Simulation summary

Within r2SCAN, ScAuSi (P-6m2) (remark: metallic, and in good metals electrons carry most of the heat) is found to have a Pugh's ductility index (B/G) of 1.68, a compressional wave velocity of 5.14 km/s, a speed of sound (transverse waves) of 2.96 km/s, an average sound speed v_avg of 3.29 km/s, a Debye temperature θ_D of 376 K and a minimum phonon thermal conductivity of 0.91 W/m·K.

Within r2SCAN, Ba2Au3Zn4In (P-4m2) (remark: metallic, and in good metals electrons carry most of the heat) is found to have a Pugh's ductility index (B/G) of 4.10, a compressional wave velocity of 2.99 km/s, a speed of sound (transverse waves) of 1.28 km/s, an average sound speed v_avg of 1.45 km/s, a Debye temperature θ_D of 151 K and a minimum phonon thermal conductivity of 0.38 W/m·K.

Within r2SCAN, MnNi2Pd6 (C2/m) (remark: metallic, and in good metals electrons carry most of the heat) is found to have a Pugh's ductility index (B/G) of 2.56, a compressional wave velocity of 4.90 km/s, a speed of sound (transverse waves) of 2.48 km/s, an average sound speed v_avg of 2.78 km/s, a Debye temperature θ_D of 343 K and a minimum phonon thermal conductivity of 0.94 W/m·K.

Within r2SCAN, Ba2ScGaO5 (Imma) is found to have a Pugh's ductility index (B/G) of 1.84, a compressional wave velocity of 5.92 km/s, a speed of sound (transverse waves) of 3.32 km/s, an average sound speed v_avg of 3.70 km/s, a Debye temperature θ_D of 444 K and a minimum phonon thermal conductivity of 1.1 W/m·K.